Simulation summary

With r2SCAN+rVV10, we obtain for TiSn2S4 [Pbam] a magnetic moment of 0.00 μB per formula unit.